Simulation summary

According to GGA-PBEsol, rhombohedral GaN (gallium mononitride) (R-3m) has a unit-cell volume (hexagonal axes, Z = 6) of 142.5 Å³.
At the revPBE level, monoclinic TaCl<sub>5</sub> (tantalum(V) chloride) (C2/m) (remark: it relaxed far from the starting structure) shows a unit-cell volume of 3710 Å³ and a number of formula units Z of 12.
At the GGA-PBEsol level, tetragonal Ga<sub>5</sub>PSb<sub>4</sub> (I-4) shows a unit-cell volume of 531.9 Å³ and a number of formula units Z of 2.
According to PET-OMat-S (machine-learned potential), monoclinic C<sub>2</sub>HfSi (Pm) has a unit-cell volume of 250.3 Å³ and a number of formula units Z of 5.
At the r²SCAN level, trigonal Au<sub>6</sub>InY<sub>2</sub> (P-3m1) shows a unit-cell volume of 190.3 Å³ and a number of atoms in the cell of 9.
According to GGA-PBEsol, triclinic AlBr<sub>2</sub>Cl<sub>4</sub>Ti (P-1) has a unit-cell volume of 179.0 Å³, a number of atoms in the cell of 8 and a volume per atom of 22.38 Å³.
According to r2SCAN+U, monoclinic Ca<sub>2</sub>O<sub>6</sub>TaV (P2<sub>1</sub>/m) has a unit-cell volume (20 atoms) of 233.8 Å³ and a volume per atom of 11.69 Å³.
According to r2SCAN+rVV10, C14H11KO4 (C2/c) has a unit-cell volume (Z = 4) of 1186 Å³.
At the rVV10 level, orthorhombic B<sub>3</sub>N<sub>2</sub>P (Cmcm) shows a unit-cell volume of 276.1 Å³ and a number of formula units Z of 4.
At the SevenNet-l3i5 (machine-learned potential) level, rhombohedral CGaHf<sub>2</sub> (R-3m) shows a unit-cell volume (hexagonal axes) of 197.5 Å³ and a number of formula units Z of 3.
According to LDA, trigonal Bi<sub>3</sub>GeSbSe<sub>7</sub> (P3m1) has a unit-cell volume (12 atoms) of 309.7 Å³.
At the GGA-PBE level, rhombohedral Al<sub>6</sub>FeP<sub>4</sub>Sm<sub>2</sub> (R-3m) shows a unit-cell volume (hexagonal axes) of 728.5 Å³ and a number of formula units Z of 3.
According to revTPSS, tetragonal ferrous telluride has a unit-cell volume of 85.00 Å³ and a number of formula units Z of 2.
At the LDA level, monoclinic B<sub>3</sub>O<sub>6</sub>Sb (C2) shows a unit-cell volume (20 atoms) of 208.6 Å³.
According to WC, hexagonal Li<sub>2</sub>O<sub>4</sub>VZn (P-6m2) has a unit-cell volume (Z = 1) of 80.22 Å³.
At the GGA-PBEsol level, CaNbVO6 (Cm) (remark: doubtful: the cells may differ in a second way, such as a distortion that only some of them made, so their differences needn't come from the stated change) shows a unit-cell volume of 231.2 Å³, a number of atoms in the cell of 18 and a volume per atom of 12.84 Å³.